{"formula": "SiGe", "sg": "#160", "xc": "PBEsol", "volume of the conventional unit cell (hexagonal axes, 42 atoms) [Å³]": 894.5}
{"formula": "Mn2Co2Ir2AlSi", "sg": "#115", "xc": "r2SCAN", "conventional cell volume [Å³]": 100.2, "number of atoms in the cell": 8}
{"formula": "rutile-type NiF2", "xc": "PBE+U", "conventional cell volume (6 atoms) [Å³]": 68.00}
{"formula": "Sc4Zr3O12", "sg": "#2", "xc": "r2SCAN", "volume of the conventional unit cell [Å³]": 446.1, "number of formula units Z": 2, "volume per atom [Å³]": 11.74}
{"formula": "Sr2TiTaO6", "sg": "#123", "xc": "SevenNet-l3i5 (machine-learned potential)", "volume of the unit cell (10 atoms) [Å³]": 129.7}
{"formula": "AlCu", "sg": "P4/mmm", "xc": "PBEsol", "unit cell volume (2 atoms) [Å³]": 26.22, "volume per atom [Å³]": 13.11}
{"formula": "NbVTcRu", "sg": "#216", "xc": "PBEsol", "volume of the unit cell (Z = 4) [Å³]": 230.9, "volume per atom [Å³]": 14.43}
{"formula": "Zn2Pt3", "sg": "#166", "xc": "PET-OMat-S (machine-learned potential)", "unit cell volume (hexagonal axes, Z = 3) [Å³]": 227.5}
{"formula": "Ag2ZnCl4", "sg": "#42", "xc": "GFN1-xTB (tight binding)", "unit cell volume [Å³]": 804.1, "number of atoms in the cell": 28}
{"formula": "AlSi7O5N7", "sg": "#1", "xc": "r2SCAN", "unit-cell volume [Å³]": 240.2, "number of atoms in the cell": 20, "volume per atom [Å³]": 12.01}
{"formula": "NaSnAs", "sg": "#156", "xc": "PET-OMat-S+D3(BJ) (machine-learned potential)", "unit cell volume [Å³]": 79.44, "number of atoms in the cell": 3}
{"formula": "Fe2CoGa", "sg": "F-43m", "xc": "MS-PBEl", "volume of the unit cell [Å³]": 185.5, "number of formula units Z": 4}
{"formula": "AlSnF5", "sg": "#19", "xc": "r2SCAN", "unit-cell volume [Å³]": 376.6, "number of formula units Z": 4, "volume per atom [Å³]": 13.45}
{"formula": "Bi8Te9", "sg": "#166", "xc": "r2SCAN+D3(BJ)", "unit cell volume (hexagonal axes) [Å³]": 1782, "number of formula units Z": 3}
{"formula": "AuAsTe", "sg": "#12", "xc": "r2SCAN", "unit-cell volume (Z = 4) [Å³]": 307.7, "volume per atom [Å³]": 25.64}
{"formula": "GeP", "sg": "Cmc21", "xc": "r2SCAN+rVV10", "unit-cell volume [Å³]": 1056, "number of atoms in the cell": 48}
{"formula": "Ti3MoCo2", "sg": "#42", "xc": "r2SCAN", "volume of the unit cell [Å³]": 340.4, "number of atoms in the cell": 24}
{"formula": "InAsTe3", "sg": "#160", "xc": "r2SCAN+rVV10", "cell volume V (hexagonal axes, Z = 3) [Å³]": 445.8}
{"formula": "TlInS2-II", "sg": "#166", "xc": "PET-MAD-S 1.6 (machine-learned potential)", "unit cell volume (hexagonal axes) [Å³]": 291.2, "number of formula units Z": 3}
{"formula": "empressite (AgTe)", "xc": "PBE0", "volume of the conventional unit cell [Å³]": 859.5, "number of formula units Z": 16}
{"formula": "PbSe", "sg": "#194", "xc": "r2SCAN", "unit cell volume [Å³]": 144.1, "number of atoms in the cell": 4}
{"formula": "Sn13Ge4", "sg": "#227", "xc": "r2SCAN", "volume of the conventional unit cell [Å³]": 5043, "number of formula units Z": 8}
{"formula": "SrEu(CO3)2", "sg": "#160", "xc": "r2SCAN", "unit cell volume (hexagonal axes) [Å³]": 382.2, "number of atoms in the cell": 30}
{"formula": "RhSn2", "sg": "#225", "xc": "N12", "conventional cell volume (Z = 4) [Å³]": 252.6}